First-principles data

Ti8Mn4Be3Os [Pm-3m]
functional: PET-OMat-S (machine-learned potential)
bulk modulus: 155 GPa

Ca2NBr [R-3m]
functional: r2SCAN+rVV10
density-of-states mass of the electrons: 1.40 mₑ
electron mass in the lightest direction: 0.57 mₑ
electron mass in the heaviest direction: 0.62 mₑ
electrons' distance to the next band at their edge: 1.52 eV
density-of-states mass of the holes: 19.78 mₑ
hole mass in the lightest direction: 4.14 mₑ

TaNbSi [P3m1]
functional: PBE
density of states within about 0.2 eV of the Fermi level: 0.486 states/eV per atom
mean Fermi velocity: 5.196 10⁵ m/s
Drude plasma energy (mean over directions): 4.735 eV
Drude plasma energy (in the basal plane): 5.008 eV
Drude plasma energy (along c): 4.135 eV
resistivity times mean free path, ρλ (mean over directions): 13.47 10⁻¹⁶ Ω m²

rock-salt CaTe [Fm-3m]
functional: PBEsol
formation energy: -1.65 eV per atom
experiment: formation enthalpy = -263.6 kJ/mol, or -1.366 eV/atom (B1, 298.15 K)